Calculated properties

According to DFT (PBE), rock-salt scandium monosulfide has a unit cell volume (8 atoms) of 142.3 Å³. At the r2SCAN+rVV10 level, Cs3Tl2Cl5 (space group P4/mmm) shows a unit cell volume (10 atoms) of 312.2 Å³. According to PET-OMAD-S (machine-learned potential), InGa3N4 (space group Pm) has a unit cell volume of 98.88 Å³ and a number of formula units Z of 1. According to DFT (r2SCAN), YTh3 (space group C2/m) has a unit cell volume (8 atoms) of 257.5 Å³. According to DFT (r2SCAN), HfNb2O5 (space group P-1) has a cell volume of 401.9 Å³, a number of formula units Z of 4 and a volume per atom of 12.56 Å³. According to PBE+U, MnSnO4 (space group Cmmm) has a conventional cell volume of 134.3 Å³, a number of atoms in the cell of 12 and a volume per atom of 11.19 Å³. According to r2SCAN+rVV10, silver hexachlororhenate (space group R-3) has a volume of the unit cell (hexagonal axes) of 607.8 Å³ and a number of formula units Z of 3. According to rev-vdW-DF2, Pb2PoBr2 (space group R-3m) has a unit cell volume (hexagonal axes, 15 atoms) of 541.5 Å³. According to hybrid DFT (HSE06), K2CuTaSe4 (space group Fddd) has a conventional cell volume (Z = 8) of 1939 Å³ and a volume per atom of 30.30 Å³. According to PBEsol+U, HfSiO4 (space group P63mc) has a unit cell volume (12 atoms) of 275.6 Å³. According to DFT (r2SCAN), Sr2Na2NiO2Se2 (space group I4/mmm) (remark: doubtful) has a conventional cell volume (Z = 2) of 342.7 Å³. At the DFT (r2SCAN) level, YCuSe2 (space group C2/m) shows a unit cell volume (Z = 4) of 371.1 Å³. According to hybrid DFT (HSE06), V2CrFe (space group C2) has a unit cell volume of 93.29 Å³, a number of atoms in the cell of 8 and a volume per atom of 11.66 Å³. According to DFT (r2SCAN), ScRh6P4 (space group P-6) has a unit-cell volume (11 atoms) of 154.0 Å³. At the DFT (r2SCAN) level, InAl3Sb4 (space group Cm) shows a conventional cell volume of 493.5 Å³ and a number of formula units Z of 2. According to HSEsol, LiSbBr6 (space group R-3) has a cell volume (hexagonal axes, Z = 3) of 682.3 Å³. At the PET-OMAD-S (machine-learned potential) level, AuGaNBr (space group R3m) shows a volume of the unit cell (hexagonal axes, Z = 3) of 206.5 Å³ and a volume per atom of 17.21 Å³. According to hybrid DFT (HSE06), Hg3SeS2 (space group C2) has a unit cell volume (12 atoms) of 336.6 Å³. At the DFT (r2SCAN) level, Eu2Pd5Au (space group P4/mmm) shows a unit cell volume of 146.1 Å³ and a number of formula units Z of 1. At the PBE+D3(BJ) level, TaVO5 (space group P2_1/m) shows a volume of the unit cell of 170.1 Å³ and a number of formula units Z of 2. At the DFT (PBE) level, Cd2BeS2Se (space group P3m1) shows a volume of the unit cell of 138.1 Å³, a number of formula units Z of 1 and a volume per atom of 23.02 Å³. According to PET-OMat-S (machine-learned potential), Ga2InN3 (space group R3) has a volume of the conventional unit cell (hexagonal axes, Z = 6) of 473.0 Å³. At the DFT (PBE) level, ErPtAs (space group P6_3mc) shows a conventional cell volume of 120.2 Å³ and a number of formula units Z of 2. At the r2SCAN+rVV10 level, Rb2MnSnS4 (space group I-42m) shows a conventional cell volume (16 atoms) of 418.6 Å³. At the PBE+U level, PtVO4 (space group I4_1md) shows a volume of the unit cell of 255.6 Å³ and a number of atoms in the cell of 24. At the DFT (r2SCAN) level, vanadium disilicide (space group Fddd) shows a cell volume V (Z = 8) of 300.2 Å³. At the non-SCC DFTB (tight binding) level, silicon dioxide (space group Pna2_1) shows a unit-cell volume of 167.2 Å³ and a number of formula units Z of 4. According to SCAN, HfRuCu4 (space group F-43m) has a cell volume V (24 atoms) of 310.2 Å³. According to hybrid DFT (HSE06), InGaTe (space group Imma) has a unit cell volume of 347.6 Å³, a number of formula units Z of 4 and a volume per atom of 28.97 Å³. At the optB88-vdW level, La2NiPdZn (space group Cm) shows a conventional cell volume of 219.6 Å³ and a number of formula units Z of 2. According to hybrid DFT (HSE06), TlCu2AsS4 (space group Ama2) has a unit-cell volume of 723.8 Å³ and a number of atoms in the cell of 32. At the hybrid DFT (HSE06) level, LiAg2TlSe2 (space group P-3m1) shows a cell volume V of 139.6 Å³, a number of formula units Z of 1 and a volume per atom of 23.27 Å³.